formula; space group; method; result
CIn₂; P6₃/mmc, No. 194; PBEsol+D3(BJ); average volume per atom 18 Å³/atom
AlCdSbSe; R3m, No. 160; r2SCAN; "mass per unit volume 4.88 g/cc; energy relative to the most stable decomposition products -26 meV atom⁻¹; cohesive energy per atom 2.98 eV per atom"